{"compound": "HfTiSi", "space_group": "P4/nmm, tetragonal", "method": "MACE-MPA-0 (machine-learned potential)", "unit-cell volume [Å³]": 102.7, "number of atoms in the cell": 6}
{"compound": "Zn3(AsO4)2", "space_group": "P21/c", "method": "r2SCAN+rVV10", "unit cell volume (26 atoms) [Å³]": 337.7}
{"compound": "Mo2ReSnS8", "space_group": "Pm, monoclinic", "method": "r2SCAN+D3(BJ)", "volume of the unit cell [Å³]": 457.6, "number of atoms in the cell": 24}
{"compound": "ScYAl2N4", "space_group": "P2/m", "method": "DFT-LDA", "unit cell volume (Z = 1) [Å³]": 82.13}
{"compound": "Ga7AlS8", "space_group": "P3m1, trigonal", "method": "PBEsol+D3", "cell volume [Å³]": 336.1, "number of formula units Z": 1}
{"compound": "Y3CdN", "space_group": "Imma, orthorhombic", "method": "r2SCAN meta-GGA", "cell volume (20 atoms) [Å³]": 446.0}
{"compound": "Nb2MnFe", "space_group": "P4/mmm, tetragonal", "method": "PET-OMat-S (machine-learned potential)", "unit-cell volume (4 atoms) [Å³]": 58.00, "volume per atom [Å³]": 14.50}
{"compound": "Sr2AgAuO4", "space_group": "C2/m", "method": "CAM-B3LYP", "unit cell volume [Å³]": 252.8, "number of atoms in the cell": 16, "volume per atom [Å³]": 15.80}
{"compound": "PdCuAl2", "space_group": "P-3m1, trigonal", "method": "DFT (PBEsol)", "unit cell volume (Z = 1) [Å³]": 62.93}
{"compound": "MgZnF4", "space_group": "P-42_1m, tetragonal", "method": "DFT (PBE)", "volume of the unit cell (12 atoms) [Å³]": 141.2, "volume per atom [Å³]": 11.77}
{"compound": "Sn2SSe", "space_group": "R-3m, rhombohedral", "method": "DFT (PBEsol)", "volume of the unit cell (hexagonal axes) [Å³]": 298.4, "number of atoms in the cell": 12, "volume per atom [Å³]": 24.87}
{"compound": "MgSnO3", "space_group": "C2/m, monoclinic", "method": "DFT (PBEsol)", "unit cell volume (Z = 4) [Å³]": 246.4}
{"compound": "C8H4N2S2", "space_group": "P21/c", "method": "r2SCAN+D3(BJ)", "cell volume [Å³]": 368.3, "number of formula units Z": 2, "volume per atom [Å³]": 11.51}
{"compound": "Hf4CoAg", "space_group": "P4/mmm, tetragonal", "method": "optPBE-vdW", "unit-cell volume (6 atoms) [Å³]": 115.6, "volume per atom [Å³]": 19.27}
{"compound": "CaYCu2Ga4", "space_group": "Amm2", "method": "r2SCAN meta-GGA", "unit cell volume [Å³]": 283.6, "number of formula units Z": 2, "volume per atom [Å³]": 17.73}
{"compound": "ScGaAl2N4", "space_group": "P2/m", "method": "DFT (PBEsol)", "unit cell volume [Å³]": 74.40, "number of atoms in the cell": 8}
{"compound": "YZnSn", "space_group": "P6_3/mmc, hexagonal", "method": "PET-OMAD-S (machine-learned potential)", "unit cell volume (12 atoms) [Å³]": 266.2, "volume per atom [Å³]": 22.18}
{"compound": "Cs2IBr", "space_group": "P4/mmm, tetragonal", "method": "r2SCAN+rVV10", "volume of the conventional unit cell (4 atoms) [Å³]": 170.4, "volume per atom [Å³]": 42.59}
{"compound": "NiAl4", "space_group": "R-3m", "method": "PET-OMat-S (machine-learned potential)", "volume of the conventional unit cell (hexagonal axes, 15 atoms) [Å³]": 222.0}
{"compound": "La2TaN3O", "space_group": "Immm, orthorhombic", "method": "DFT-LDA", "conventional cell volume [Å³]": 200.8, "number of atoms in the cell": 14, "volume per atom [Å³]": 14.34}
{"compound": "NaMgBi", "space_group": "Pnma, orthorhombic", "method": "r2SCAN meta-GGA", "unit-cell volume [Å³]": 335.2, "number of atoms in the cell": 12, "volume per atom [Å³]": 27.93}
{"compound": "Sr2PtAgSn2", "space_group": "Pmc2_1, orthorhombic", "method": "r2SCAN+rVV10", "conventional cell volume (Z = 2) [Å³]": 303.2}
{"compound": "RhCu", "space_group": "I4_1/amd, tetragonal", "method": "DFT (PBEsol)", "cell volume V [Å³]": 100.4, "number of atoms in the cell": 8}
{"compound": "MnAlF5", "space_group": "Cmcm", "method": "DFT (PBE)", "volume of the unit cell [Å³]": 352.5, "number of formula units Z": 4, "volume per atom [Å³]": 12.59}